DFT results

According to r2SCAN, HfO₁₂Sr₄Zr₃ (P1̄) has a bulk modulus K of 162 GPa.

According to r2SCAN, a random alloy of Hf₂Si₀.₂₅Ni₀.₇₅ (I4/mcm) has an avg. NN spacing (Hf–Si) of 2.76 Å, an avg. NN spacing (Hf–Ni) of 2.74 Å, a mean nearest-neighbour Si–Si distance of 2.72 Å, an avg. NN spacing (Si–Ni) of 2.63 Å and a mean nearest-neighbour Ni–Ni distance of 2.58 Å.